DFT results

Q: What does r²SCAN give for Ga2 Mg8 Ru1 (C2/m)?
A: The avg. Bader vol. (Mg) is 7.8 Å^3, the avg. Bader vol. (Ru) is 60.9 Å^3 and the avg. Bader vol. (Ga) is 45.2 Å^3.

Q: What does HSE06 give for Ag1 Ga1 S4 Si1 (I-4)?
A: The calculated minimum direct band gap is 3.91 eV and the calculated band gap with SOC is 3.54 eV.

Task: estimate the PBEsol result for CuIn2PtO6 (R3) (on the lattice of CuBi2PtO6).
Answer: mean nearest-neighbour (NN) spacing 2.083 Å and mean bond length between the In site and its 6 nearest neighbours 2.252 Å

Q: What does r2SCAN+D3(BJ) give for orthorhombic LaTaO4 (remark: doubtful: it includes the strain energy of another functional's geometry)?
A: The formation enthalpy is -3.54 eV/atom.

Q: What does HSE06 give for S4 Se3 Ti2 Zn3 (P-3)?
A: The calculated E_g is 0.97 eV.

Q: What does r2SCAN with HSE06 band edges give for Er3Si5 on diamond(110) (remark: this method failed its lab check; 4f levels left out)?
A: The Φ_Bn is 4.08 eV and the Φ_Bp is 1.22 eV.

Task: estimate the r²SCAN result for Ba3 P4 Sc2 (Pnma).
Answer: net magnetic moment μ 0.00 Bohr magnetons per atom

Task: estimate the r²SCAN result for ZrNiPd (C2/m).
Answer: imaginary part of the interband dielectric function at 0.5 eV 62, imaginary part of the interband dielectric function at 0.75 eV 39, imaginary part of the interband dielectric function at 1 eV 25, imaginary part of the interband dielectric function at 1.25 eV 16, imaginary part of the interband dielectric function at 1.5 eV 13 and imaginary part of the interband dielectric function at 2 eV 13

Task: estimate the HSE06 result for antiperovskite Er3AlC.
Answer: thermopower S (undoped, T = 300 K) -29 μV K⁻¹, thermopower S (undoped, T = 600 K) -31 μV K⁻¹ and thermopower S (undoped, T = 900 K) -25 μV K⁻¹

Q: What does r2SCAN+rVV10 give for β-HgS?
A: The ε′(633 nm) is 8.1 and the imaginary relative permittivity (2nk) at 633 nm is 3.6.

Q: What does r²SCAN give for FeRuPt14 (Amm2)?
A: The avg. Bader vol. (Fe) is 9.6 Å^3, the avg. Bader vol. (Ru) is 13.6 Å^3 and the avg. Bader vol. (Pt) is 15.6 Å^3.

Task: estimate the r2SCAN with HSE06 band edges result for Ni at the Si position (NiSi) in 3C-SiC (in the growth regime where the defect forms most readily).
Answer: defect formation enthalpy with the Fermi energy at midgap 4.30 eV